Formula, Space group, Case, Functional, Remark, Result
LaGaTe2, R-3m, "temperature: 900, bands: hse06, carriers: electrons, doping: 19", "strained cells' levels (r²SCAN, without spin-orbit coupling)", -, electron deformation potential 3.0 eV
Nb2Ga3Ge, C2/m, -, r²SCAN, -, avg. Im ε_inter for λ from 800 to 2500 nm 39
Sc3GaAl2N6, P-3m1, -, PBEsol, -, elastic modulus C13 99.22 GPa; elastic modulus C33 480.9 GPa; elastic modulus C44 117.2 GPa; VRH Poisson's ratio 0.248; polycrystalline longitudinal elastic wave velocity v_l 9.312 km s⁻¹; transverse wave speed c_T in a polycrystalline solid 5.393 km s⁻¹
Li2CdPbO4, P2/m, -, PBEsol, doubtful: it relaxed to a cell whose proportions differ from the given one's by over 8%, K_0 87 GPa
HgZn3S4, Pmn2_1, -, r²SCAN, -, electronic part of the relative permittivity (ε_el) 6.01; lattice contribution to the static dielectric constant 4.38; refractive index 2.45; birefringence magnitude 0.041; optical reflectivity at photon energies below E_g 0.177; optical polarizability 25.1 Å³ per formula unit
Cs2RbTlCl4, P2/m, -, r²SCAN+rVV10 shifted to the HSE06 gap, -, direct absorption onset at α = 1 μm⁻¹ 5.16 eV; theoretical absorption onset relative to the band gap 0.20 eV; direct absorption onset at α = 10 μm⁻¹ 5.68 eV; α_direct at λ = 589 nm 0.00 per μm; η_max of an ideal 0.5 μm thick solar cell (direct transitions only) 0.0 %
BaPtIn4, Pmma, -, r²SCAN, -, real permittivity ε′ at 633 nm -6.0; imaginary part of the dielectric function at 633 nm 25
C8H14N2O5, Cc, -, r²SCAN+rVV10, -, distance to the convex hull 119 meV/atom; E_coh 4.59 eV per atom; density 1.50 g/cm3
Tl2Sr3Br8, C2/m, -, HSE06, -, theoretical direct band gap 5.03 eV; theoretical fundamental gap including spin–orbit effects 4.53 eV; theoretical E_g^dir (with SOC) 4.69 eV
NaInS2, R-3m, -, PBEsol, -, "wavenumber of the lowest-lying optical phonon at the Brillouin zone centre (negative if imaginary) 122.0 1/cm; κ_l,avg (300 K) 2.667 W/(m K); in-plane (⊥ c) lattice thermal conductivity at 300 K 3.141 W/(m K); c-axis lattice thermal conductivity at 300 K 1.717 W/(m K); average lattice thermal conductivity of the isotopically pure crystal at 300 K 2.670 W/(m K)"
KAuTe, P6_3/mmc, -, r²SCAN+rVV10, -, interband contribution to ε_2 at 0.5 eV 15; interband contribution to ε_2 at 0.75 eV 8.5; interband contribution to ε_2 at 1 eV 6.0; interband contribution to ε_2 at 1.25 eV 4.8; interband contribution to ε_2 at 1.5 eV 4.2; interband contribution to ε_2 at 2 eV 3.6
Y3AgO6, P-1, -, r²SCAN, -, modulus of elasticity in shear 68.1 GPa; E 177 GPa; Poisson ratio (ν) 0.30; density 5.79 g/cm3; inverse volume compressibility 145 GPa; universal anisotropic index 0.62
GeBiSbSe4, -, sheet, HSE06, -, formation enthalpy -0.25 eV per atom
Ge3TeSe2, C2/m, -, r²SCAN+rVV10, -, formation enthalpy -0.17 eV per atom
Pb4CdSe5, I4/mmm, -, revTPSS, -, formation enthalpy -0.55 eV per atom
TiW7, Im-3m, -, PBEsol + spin-orbit coupling, -, unscreened plasma frequency 5.5 eV; root-mean-square Fermi velocity 0.71 ×10⁶ m/s; logarithmic average phonon frequency ω_log 20 meV; Allen–Dynes root-mean-square phonon frequency ω_2 22 meV; Eliashberg function moment 2∫ω α²F(ω) dω 85 meV²; phonon energy ħω where cumulative λ(ω) reaches λ/2 20 meV
Hf2TiAuC, P4/mmm, -, r²SCAN, -, interband contribution to ε_2 at 3 eV 13; interband contribution to ε_2 at 5 eV 8.5
Mg2Ga4Ge, I4/mmm, -, r²SCAN, -, V_zz at the Mg nucleus -0.16 ×10²¹ V/m²; asymmetry parameter of the electric field gradient at Mg 0.72; modulus of the magnesium nuclear quadrupole coupling e²Qq/h 0.771 MHz; maximum magnesium nuclear quadrupole resonance (NQR) frequency 0.214 MHz; V_zz at the Ga nucleus 6.47 ×10²¹ V/m²; asymmetry parameter of the electric field gradient at Ga 0.59
schafarzikite-type MgSb2O4, -, calculated at 600 K, r²SCAN, -, κ_L ∥ a (within one 100 nm grain) 1.6 W/(m K); phonon thermal conductivity in the b direction inside one 100 nm grain 1.6 W/(m K); κ_L ∥ c (within one 100 nm grain) 2.5 W/(m K)
BaPbF4, P4/mmm, -, r²SCAN + spin-orbit coupling, -, spin-splitting energy ΔE (VB) 0.00 meV; valence-band spin-splitting strength α_v 0.00 eV Å; conduction-electron spin splitting 0.00 meV; SOC-induced spin-splitting parameter α (conduction band) 0.00 eV Å
CsKNaSb, P-3m1, at 300 K, r²SCAN+rVV10, -, frequency at which the normalised accumulated lattice thermal conductivity reaches 50% 26 1/cm; frequency at which the normalised accumulated lattice thermal conductivity reaches 90% 70 1/cm
Bi3V16O32, P1, -, r²SCAN+U shifted to the HSE06 gap, -, theoretical absorption onset relative to the band gap 0.05 eV; direct absorption onset at α = 10 μm⁻¹ 1.25 eV; α_direct at λ = 589 nm 22 per μm; η_max of an ideal 0.5 μm thick solar cell (direct transitions only) 29.8 %
PbTiAs2O8, P-3, -, MACE-MPA-0 (machine-learned potential), -, atomic volume 14.2 Å3/atom
ZrNiCuAl, F-43m, -, EAM (force field), without LO-TO splitting, highest phonon wavenumber at q = 0 (without LO–TO splitting) 240 1/cm
ordered SnS0.4Se0.6, I4/mmm, lattice fixed to that of Pb5S2Se3, r²SCAN, without LO-TO splitting, highest phonon wavenumber at q = 0 (without LO–TO splitting) 236 1/cm
Bi2MnSe4, C2/m, -, r²SCAN+rVV10, -, mean Bader effective charge Q_B of Bi 1.12 e; mean Bader effective charge Q_B of Mn 1.18 e; mean Bader effective charge Q_B of Se -0.86 e
Pd4As3Se5, R3, -, r²SCAN, -, modulus of elasticity in shear 34 GPa; E 93 GPa
TlMo(AsO4)2, P-1, -, r²SCAN+U, -, hole effective mass at 27° from [01−1] 2.2 m_0; hole band mass in a direction inclined at 15° to [100] 9.1 m_0; hole effective mass at 15° from [111] 12 m_0
MnRuPtZn, F-43m, -, r²SCAN, -, unscreened plasma energy of the conduction electrons 3.40 eV; −ε_1/ε_2 at 633 nm 0.02; percentage of solar radiation absorbed by an opaque slab 41 %; VLT (10 nm film) 20 %; avg. Im ε_inter for λ from 800 to 2500 nm 43
Sr2CoN2, I4/mmm, "double counting: following, bands: r2scan, kelvin: 600", r²SCAN+DMFT at 600 K, -, magnetic-ion contribution to the states at the poorer edge of the DMFT gap (0 if there is no gap or a wide band sets it) 39 %
cubic YN (100)/cubic ZnSe (100) junction, -, -, r²SCAN+rVV10, -, work of separation per unit area 1.12 J m-2; shortest interatomic distance across the interface 1.96 angstrom; interface dipole -1.57 eV
YZrP2, R-3m, -, PET-OMAD-S (machine-learned potential), -, formation enthalpy -1.58 eV per atom